Computed values

We ran MACE-MPA-0 (machine-learned potential) on SiGe [C2/m] and found that its volume is 21.7 Å3/atom.

When a film of LaZn (110) [Pm-3m] on TiN (100) [Fm-3m], fit 2 is calculated with r2SCAN+rVV10, the ideal work of separation (W<sub>sep</sub>) is 1.66 J m-2, the shortest nearest-neighbor distance across the interface is 2.11 angstrom and the contact potential difference Φ(LaZn) − Φ(TiN) is 0.285 eV.

When BRh<sub>3</sub>U [Pm-3m] is calculated with DFT-r2SCAN, the Im ε<sub>inter</sub> at ħω = 3 eV is 22 and the Im ε<sub>inter</sub> at ħω = 5 eV is 14.

We ran DFT-r2SCAN on AsFeLi [P4/nmm] and found that its rms vibrational amplitude of lithium in the c direction at 298 K is 0.122 angstrom, its rms vibrational amplitude of lithium in a direction perpendicular to c at 298 K is 0.150 angstrom, its rms vibrational amplitude of iron in the c direction at 298 K is 0.091 angstrom, its rms vibrational amplitude of iron in a direction perpendicular to c at 298 K is 0.083 angstrom, its rms vibrational amplitude of arsenic in the c direction at 298 K is 0.088 angstrom and its rms vibrational amplitude of arsenic in a direction perpendicular to c at 298 K is 0.086 angstrom.

We ran DFT-r2SCAN on monoclinic F<sub>6</sub>Na<sub>3</sub>Sc and found that its B/G ratio is 1.92, its longitudinal sound velocity v<sub>L</sub> is 5.33 km/s, its transverse sound velocity is 2.96 km/s, its average acoustic velocity is 3.29 km/s, its Θ<sub>D</sub> is 418 K and its minimum lattice contribution to the thermal conductivity is 1.1 W m⁻¹ K⁻¹.

When fluorine substituting for sulfur (F<sub>S</sub>) in BaCu<sub>2</sub>S<sub>4</sub>Sn [P3<sub>1</sub>21] (6c site at fractional coordinates (0.06, 0.56, 0.05), growth optimized for forming this defect) is calculated with r2SCAN with HSE06 band edges, the energy of defect formation with the Fermi level at the gap centre is 1.68 eV.

When S<sub>7</sub>Sr<sub>3</sub>Th [Imm2] is calculated with r2SCAN+rVV10, the E<sub>hull</sub> is 13 meV atom⁻¹, the cohesive energy per atom is 5.06 eV atom⁻¹, the mass per unit volume is 4.25 g/cc and the formation energy per atom including spin-orbit coupling is -1.993 eV atom⁻¹.

We ran r2SCAN + spin-orbit coupling on holes in AgCuIn<sub>2</sub>Te<sub>4</sub> [I-4] (remark: The undoped crystal's own electrons and holes change the coefficient by 10 μV/K or more up to 10¹⁸ per cm³ at 600 K and up to 10¹⁹ at 900 K, and the second set's often at heavier doping and lower temperature too. Those values, of which some even have their sign reversed, hang on the gap, and on giving electrons and holes the same relaxation time. r2SCAN usually makes a gap too narrow. HSE06 gives these bands a gap of 0.75 eV) and found that its maximum S²σ/τ at 300 K is 5.1 ×10¹⁰ W/(m K² s), its maximum S²σ/τ at 600 K is 16 ×10¹⁰ W/(m K² s) and its maximum S²σ/τ at 900 K is 32 ×10¹⁰ W/(m K² s).

When Ba<sub>11</sub>P<sub>10</sub> [Immm] is calculated with r2SCAN+rVV10, the average net Bader charge per Ba atom is 1.27 e and the average net Bader charge per P atom is -1.39 e.

We ran DFT-r2SCAN on He<sub>i</sub> migration in CdTe (q = 0) (remark: this method missed its lab check) and found that its migration barrier in all three dimensions is 0.41 eV.

When Pt<sub>3</sub>Se<sub>8</sub>Ta [C2/m] (uniaxial strain ε = +1.6% along [001]) is calculated with r2SCAN+D3(BJ), the mean density of states in a window of roughly ±0.4 eV centred on E<sub>F</sub> is 0.272 states/eV per atom, the strain energy is 1.877 meV atom⁻¹ and the σ<sub>uniaxial</sub> (tensile > 0) is 1.632 GPa.

When amorphous Sn52Ga24Zn24 oxide is calculated with r2SCAN+rVV10 (remark: a learned potential made the glass), the constant-volume specific heat (harmonic approximation, 500 K) is 0.489 kJ/(kg K) and the constant-volume specific heat (harmonic approximation, 600 K) is 0.505 kJ/(kg K).

We ran DFT-HSE06 on AlBiO<sub>3</sub> [Pnma] and found that its calculated direct band gap is 3.67 eV, its calculated band gap in the presence of spin-orbit coupling is 2.91 eV and its calculated smallest direct gap including spin–orbit coupling (SOC) is 3.09 eV.

When HfNiRhSn [F-43m] is calculated with DFT-r2SCAN, the small-sphere absorption in water over the 400–700 nm range is 12 μm²/μm³ and the small-sphere absorption in water over the 700–1350 nm range is 7.0 μm²/μm³.

We ran DFT-r2SCAN on Cr<sub>4</sub>MnSe<sub>8</sub>Zn [F-43m] and found that its magnetic moment per atom is 1.21 μB per atom.

When Al<sub>2</sub>SY<sub>4</sub> [C2/m] is calculated with DFT-r2SCAN, the Y 4d PDOS at E<sub>F</sub> (states/eV/Y atom) is 0.83, the Al 3p PDOS at E<sub>F</sub> (states/eV/Al atom) is 0.35 and the S 3p PDOS at E<sub>F</sub> (states/eV/S atom) is 0.051.